{"compound": "SrCr₂P₄O₁₄", "space_group": "P1̄, #2", "method": "r2SCAN+U and HSE06", "ε_s": 8.4}
{"compound": "hafnium nickel carbide (Hf₂NiC)", "space_group": "Cmcm, #63", "system": "(0 0 1) surface plane, 5.1 Å film", "method": "vdW-DF3-opt2", "workfunction [eV]": 4.11}
{"compound": "sapphire (alumina)", "system": "Hf replacing Al adjacent to Hf replacing Al", "method": "HSE06 hybrid DFT", "remark": "some electrons of Hf_Al–Hf_Al(-3) may be the host's own; some electrons of Hf_Al(-2) may be the host's own", "binding energy of the complex for n-type limit, E_F = E_c (energy cost of separating the pair) [eV]": 1.82}
{"compound": "indium(III) selenide (In₂Se₃)", "space_group": "Cc, #9", "method": "r2SCAN+rVV10", "B/G": 1.91, "speed of longitudinal sound waves [km/s]": 3.00, "transverse elastic wave velocity v_t [km/s]": 1.66, "mean sound speed [km/s]": 1.85, "Debye temp. [K]": 180, "glass limit of κ_lat [W/mK]": 0.37}